Calculations on Sc6NiTe2 (P-62m) with r2SCAN+rVV10 yield a unit cell volume of 192.8 Å³, a number of atoms in the cell of 9 and a volume per atom of 21.42 Å³.

Calculations on SnGe6Si (P3m1) with GFN1-xTB (tight binding) yield a volume of the unit cell of 199.9 Å³ and a number of atoms in the cell of 8.

Calculations on In4TeSe2S (Cm) with PET-OMAD-S+D3(BJ) (machine-learned potential) yield a unit-cell volume of 448.6 Å³, a number of formula units Z of 2 and a volume per atom of 28.04 Å³.

Calculations on orthorhombic magnesium germanium nitride (Pna21) with SevenNet-l3i5 (machine-learned potential) yield a unit cell volume of 193.5 Å³ and a number of atoms in the cell of 16.

Calculations on Ti2TaNbCu2Al10 (I4/mmm) with GAM yield a volume of the unit cell of 490.6 Å³ and a number of formula units Z of 2.

Calculations on Y3MnC3 (Cmcm) with DFT-r2SCAN yield a conventional cell volume of 446.9 Å³ and a number of formula units Z of 4.

With DFT-r2SCAN, we obtain for Li2AgSb (F-43m) a unit-cell volume of 287.6 Å³, a number of atoms in the cell of 16 and a volume per atom of 17.98 Å³.

Calculations on ScAuO2 (R-3m) with DFT (LDA) yield a unit cell volume (hexagonal axes, 12 atoms) of 157.0 Å³.